According to DFT (r2SCAN), Ni6Si2As (space group P-62m) has a formation energy of -0.40 eV per atom.

According to DFT (r2SCAN), NaLuW2O8 (space group P-3m1) has a formation energy of -2.66 eV per atom.

At the r2SCAN+rVV10 level, cubic francium hydride (space group #225) shows a formation energy of -0.23 eV per atom.

At the DFT (r2SCAN) level, orthorhombic KTeO3 (space group #46) shows a formation energy of -1.41 eV per atom.

According to DFT (r2SCAN), orthorhombic LaPd2Si (space group #62) has a formation energy of -0.94 eV per atom.

At the DFT (PBEsol) level, cubic VWSi (space group #216) shows a formation energy of 0.57 eV per atom.

At the DFT (PBEsol) level, tetragonal Ti2TaRu3 (space group #123) shows a formation energy of -0.61 eV per atom.

At the r2SCAN+rVV10 level, monoclinic CsSbSe2 (space group #14) shows a formation energy of -0.82 eV per atom.

At the PET-OMat-S (machine-learned potential) level, cubic KOs2S6 (space group #227) shows a formation energy of -0.11 eV per atom.

According to DFT (r2SCAN), rhombohedral TiTaC2 (space group #166) has a formation energy of -0.95 eV per atom.

In the lab, In2S3 (I41/amd) shows a formation enthalpy of -355.8 kJ/mol, or -0.7375 eV/atom (298 K). At the r2SCAN+rVV10 level, epsilon-indium sulfide shows a formation energy of -0.76 eV per atom.

According to DFT (PBE), orthorhombic ReMn2B6 (space group #63) has a formation energy of -0.36 eV per atom.

According to DFT (r2SCAN), tetragonal ScRu2Si2 (space group #139) has a formation energy of -0.85 eV per atom.

According to DFT (r2SCAN), Ti3CuC2 (space group P-3m1) has a formation energy of -0.68 eV per atom.

At the DFT (PBEsol) level, AlNbCP (space group P3m1) shows a formation energy of -0.09 eV per atom.

At the DFT (PBEsol) level, cubic In4P3Sb (space group #215) shows a formation energy of -0.13 eV per atom.

According to r2SCAN+rVV10, monoclinic NaSbS2 (space group C2/c) has a formation energy of -0.81 eV per atom.

At the DFT (r2SCAN) level, monoclinic BeB2O4 (space group #6) shows a formation energy of -2.50 eV per atom.

At the DFT (PBEsol) level, cubic YRh3Ga (space group #221) shows a formation energy of -0.11 eV per atom.

At the DFT (PBE) level, rhombohedral TiMoC (space group #160) (remark: doubtful: it includes the strain energy of another functional's geometry) shows a formation energy of -0.44 eV per atom.

At the DFT (PBE) level, CsAuI2Cl (space group I4/mmm) shows a formation energy of -0.86 eV per atom.

According to r2SCAN+D4, (N3S4)(Br3) (space group P21/m) has a formation energy of 0.30 eV per atom.

At the DFT (r2SCAN) level, orthorhombic Li3O3(O2)2 (space group #44) shows a formation energy of -0.81 eV per atom.

According to r2SCAN+rVV10, orthorhombic Na2CeSe3 (space group #65) has a formation energy of -1.59 eV per atom.